DFT results

| crystal | functional | remark | zero-frequency dielectric constant |
|---|---|---|---|
| Ta$_{0.51}$Al$_{0.49}$O$_{x}$ glass | r²SCAN | a learned potential made the glass | 12.192 |
| Sn–Se glass (6 at.% Sn and 94 at.% Se) | r²SCAN | a learned potential made the glass | 8.480 |
| Mg$_{0.3}$Sn$_{0.28}$In$_{0.23}$Si$_{0.19}$O$_{x}$ glass | r²SCAN | a learned potential made the glass | 12.338 |
| Si$_{0.3}$C$_{0.3}$N$_{0.4}$:H glass (50 at.% H, density 2.302 g/cm³) | r²SCAN | a learned potential made the glass | 6.13 |
| Zn$_{0.44}$In$_{0.3}$Ga$_{0.15}$Al$_{0.11}$O$_{x}$ glass | r²SCAN | a learned potential made the glass | 14.082 |
| tantalum niobium oxide glass (Nb/(Ta+Nb) = 0.49) | r²SCAN | a learned potential made the glass | 21.874 |
| Al-Hf-Zr-O-N glass (cation ratio Al:Hf:Zr = 38:37:25, N/(N+O) = 0.42) | r²SCAN | a learned potential made the glass | 19.313 |
| amorphous Ge29Sb20Se51 | r²SCAN | a learned potential made the glass | 18.002 |
| HfAlO$_{x}$ glass (Hf:Al = 85:15) | r²SCAN | a learned potential made the glass | 16.822 |
| La$_{0.66}$Si$_{0.22}$Hf$_{0.12}$O$_{x}$ glass | r²SCAN | a learned potential made the glass | 19.385 |
| silicon-nitrogen glass (63 at.% Si and 37 at.% N, density 2.671 g/cm³) | r²SCAN | a learned potential made the glass | 12.105 |
| B$_{0.58}$Al$_{0.2}$Ti$_{0.12}$Si$_{0.1}$O$_{x}$ glass | r²SCAN | a learned potential made the glass | 5.362 |
| Al$_{0.67}$Si$_{0.25}$Sr$_{0.08}$O$_{x}$ glass | r²SCAN | a learned potential made the glass | 7.870 |
| Si$_{0.68}$Al$_{0.32}$O$_{x}$ glass | r²SCAN | a learned potential made the glass | 4.527 |
| TaSiNbO$_{x}$ glass (Ta:Si:Nb = 80:15:5) | r²SCAN | a learned potential made the glass | 14.681 |
| In-Ga-O glass (cation ratio In:Ga = 53:47) | r²SCAN | a learned potential made the glass | 13.757 |